Simulation summary

- Re$_2$C [P6$_3$/mmc]: r2SCAN+rVV10 volume of the unit cell 68.70 Å³, number of atoms in the cell 6
- GaAlZn$_4$Ag$_2$O$_8$ [Amm2]: r2SCAN meta-GGA unit cell volume 396.7 Å³, number of formula units Z 2
- Rh2Al2Si [P-3m1]: MACE-MPA-0 (machine-learned potential) unit cell volume 75.61 Å³, number of atoms in the cell 5
- IrCuGa4 [P4/mmm]: PET-OMAD-S (machine-learned potential) unit cell volume 98.09 Å³, number of formula units Z 1
- LaBa$_3$ [Fm$\bar{3}$m]: AM05 conventional cell volume (Z = 4) 821.9 Å³, volume per atom 51.37 Å³
- WAgBa$_3$O$_6$F [P2$_1$]: r2SCAN meta-GGA unit cell volume 396.5 Å³, number of atoms in the cell 24, volume per atom 16.52 Å³
- Al$_3$SbAs$_2$ [P3m1]: MACE-MPA-0 (machine-learned potential) unit cell volume 151.4 Å³, number of formula units Z 1, volume per atom 25.24 Å³
- NaHg [I213]: r2SCAN meta-GGA cell volume V 397.3 Å³, number of atoms in the cell 16
- AgB2 [P-6m2]: DFT (PBEsol) unit-cell volume 33.66 Å³, number of atoms in the cell 3
- Sc2InAlO6 [R3]: LAK cell volume V (hexagonal axes) 338.9 Å³, number of formula units Z 3, volume per atom 11.30 Å³
- Ca2BiH [P4/nmm]: HSE06 hybrid DFT cell volume 190.9 Å³, number of formula units Z 2
- ScFrSe$_2$ [R$\bar{3}$m]: r2SCAN meta-GGA unit cell volume (hexagonal axes) 361.4 Å³, number of atoms in the cell 12
- Heusler LiAg2Sn [Fm-3m]: rVV10 volume of the conventional unit cell 301.1 Å³, number of atoms in the cell 16
- perovskite lanthanum scandium oxide: r2SCAN0 conventional cell volume 263.4 Å³, number of atoms in the cell 20, volume per atom 13.17 Å³
- trizinc diarsenate (Zn$_3$(AsO$_4$)$_2$) [P2$_1$/c]: r2SCAN meta-GGA unit cell volume (Z = 2) 344.0 Å³
- TaHf$_2$Ge$_2$ [P4/mbm]: r2SCAN meta-GGA unit cell volume (10 atoms) 178.6 Å³
- BiSbSeTe$_2$ [R3m]: DFT-LDA unit-cell volume (hexagonal axes) 450.0 Å³, number of atoms in the cell 15
- A-type dieuropium trioxide [P$\bar{3}$m1]: DFT (PBEsol) unit cell volume 70.16 Å³, number of formula units Z 1
- Co$_4$FeW$_3$ [I4/mmm]: DFT (PBEsol) conventional cell volume (16 atoms) 193.6 Å³, volume per atom 12.10 Å³
- Rb$_4$TeSe [P4/mmm]: HSE06 hybrid DFT cell volume 287.2 Å³, number of formula units Z 1
- In₄GaAlSb₆ [P3m1, trigonal]: PET-MAD-S 1.6 (machine-learned potential) conventional cell volume 396.2 Å³, number of formula units Z 1
- WPbO$_3$ [Cmmm]: r2SCAN meta-GGA unit-cell volume 128.9 Å³, number of formula units Z 2, volume per atom 12.89 Å³
- OsRbF$_6$ [R$\bar{3}$m]: DFT-LDA unit-cell volume (hexagonal axes, Z = 3) 350.4 Å³
- HgMg$_5$S$_4$Se$_2$ [P3m1]: HSE06 hybrid DFT unit-cell volume 292.2 Å³, number of atoms in the cell 12